Task: estimate the SCAN result for MgCd3Se4 (P-43m).
Answer: conventional cell volume 223.2 Å³, number of formula units Z 1 and volume per atom 27.89 Å³

Task: estimate the rVV10 result for triclinic C6H12As2O8 (P-1).
Answer: conventional cell volume (Z = 1) 310.1 Å³